DFT results

InAl2N3 (space group P3m1)
functional: PBEsol+D3(BJ)
unit cell volume (6 atoms): 71.85 Å³
volume per atom: 11.97 Å³

RbCrVCl6 (space group P-31m)
functional: r2SCAN
cell volume V: 509.8 Å³
number of formula units Z: 2

Lu5Se4O (space group I4/mmm)
functional: r2SCAN
unit cell volume: 413.6 Å³
number of formula units Z: 2
volume per atom: 20.68 Å³

CeCo9Si4 (space group I4/mcm)
functional: r2SCAN
conventional cell volume (Z = 4): 684.3 Å³

LiTl3Pa2Se6 (space group C2/m)
functional: r²SCAN+rVV10
conventional cell volume (Z = 2): 693.6 Å³

YPtP2 (space group I-4m2)
functional: SevenNet-0 (machine-learned potential)
volume of the unit cell: 151.9 Å³
number of formula units Z: 2

CdZn3STe3 (space group R3m)
functional: PET-MAD-S 1.6 (machine-learned potential)
cell volume V (hexagonal axes): 662.5 Å³
number of formula units Z: 3
volume per atom: 27.61 Å³

WAl (space group I4_1/amd)
functional: PET-OMAD-S (machine-learned potential)
unit-cell volume: 120.2 Å³
number of formula units Z: 4

Mn2PdAl3 (space group P4/mmm)
functional: r2SCAN
unit cell volume: 83.76 Å³
number of formula units Z: 1

TlNbB2O6 (space group Pna2_1)
functional: r2SCAN
unit cell volume: 548.0 Å³
number of formula units Z: 4

Sr2Ag2MnO2Se2 (space group I4/mmm)
functional: HSE06
conventional cell volume: 340.7 Å³
number of formula units Z: 2
volume per atom: 18.93 Å³

YScGa4N6 (space group Cm)
functional: SevenNet-l3i5 (machine-learned potential)
conventional cell volume (Z = 2): 314.8 Å³

Ga-III (space group I4/mmm)
functional: PBEsol
unit cell volume: 35.66 Å³
number of atoms in the cell: 2
volume per atom: 17.83 Å³

Ba3MoWO9 (space group R3c)
functional: PET-OMAD-S (machine-learned potential)
unit-cell volume (hexagonal axes): 1218 Å³
number of atoms in the cell: 84

Mn3Cr3Fe5Si5 (space group R3m)
functional: r2SCAN
remark: doubtful
cell volume (hexagonal axes, Z = 3): 547.7 Å³
volume per atom: 11.41 Å³

Ru3AuAl4 (space group Pmmm)
functional: r2SCAN
volume of the conventional unit cell: 109.9 Å³
number of formula units Z: 1